First-principles data

r2SCAN+U run on PtCuO2 (space group Pmmm, No. 47) finished: imaginary part of the interband dielectric function at 3 eV = 2.2, imaginary part of the interband dielectric function at 5 eV = 5.1
r2SCAN+rVV10 shifted to the HSE06 gap run on LiAsF6·3H2O (space group P6_3mc, No. 186) finished: refractive index extrapolated to infinite wavelength = 1.42, ε∞ = 2.02, 589 nm refractive index = 1.43, optical birefringence (λ → ∞) = 0.026, birefringence at a wavelength of 589 nm = 0.026, Abbe number Vd = 99
r²SCAN run on Co3FeB4 (space group Pm, No. 6) finished: density ρ = 7.46 g/cm3, decomposition energy ΔEd (compound minus competing phases) = 26 meV/atom, cohesive energy of the solid = 5.68 eV/atom, Fermi-level density of states = 0.28 per eV per atom
r2SCAN+rVV10 run on Ge4SeS3 (space group P-1, No. 2) finished: nearest-neighbour bond length d(Ge–S) = 2.41 Å, nearest-neighbour bond length d(Ge–Se) = 2.54 Å
r²SCAN run on Os2La2Ge2C (space group C2/m, No. 12) finished: La-site Vzz = 5.16 ×10²¹ V/m², lanthanum electric field gradient (EFG) asymmetry parameter = 0.13, La quadrupolar coupling constant CQ (absolute value) = 25.7 MHz, highest-frequency La NQR line = 5.50 MHz, Ge-site Vzz = 9.82 ×10²¹ V/m², germanium electric field gradient (EFG) asymmetry parameter = 0.40
r2SCAN with HSE06 band edges run on β-Ga2O3 (space group C2/m), Se on O's site, site 4i at 0.16 0 0.61 (remark: further charges may be stable) finished: no-phonon line energy for electron trapping by the defect in charge state +2 = 2.49 eV, reorganization energy for electron capture by the q = +2 defect = 2.19 eV, mean phonon energy ħω for electron capture at q = +2 = 39 meV, Huang–Rhys factor S (lower bound, electron capture, q = +2) = 56.3, classical barrier height Eb for radiationless electron capture at defect charge +2 = 0.01 eV
r²SCAN run on Al3Au2MgCa2 (space group Cm, No. 8) finished: resistivity–mean free path product along the worst axis = 21.8 ×10⁻¹⁶ Ω m²
r²SCAN run on Eu2BN2Br (space group R-3m, No. 166) finished: average volume per atom = 20.7 Å³/atom
r²SCAN run on cubic Laves phase V2Zr finished: V–V nearest-neighbor distance = 2.62 Å, nearest-neighbour bond length d(Zr–V) = 3.08 Å
MACE-MPA-0 (machine-learned potential) run on In2BaTe2Se2 (space group C2, No. 5) finished: G_VRH = 12.20 GPa, modulus of elasticity (Hill average) = 30.63 GPa, highest Γ-point phonon frequency of the simulation cell = 205.1 cm-1, mixing energy relative to BaIn2Te4 and BaIn2Se4 in the I422 structure = 17.53 meV/atom, Poisson's ratio (Voigt–Reuss–Hill average) = 0.255, isotropic aggregate VP = 2.703 km/s
r²SCAN run on RhSrTeO6 (space group P-31c, No. 163), (0001) face, top layer half a plane of Sr, then 3 O, from the bulk band edges finished: valence band maximum below the vacuum level = 3.50 eV
r²SCAN run on NiY2N2 (space group I4/mmm, No. 139) finished: imaginary part of the interband dielectric function at 3 eV = 4.2, imaginary part of the interband dielectric function at 5 eV = 5.8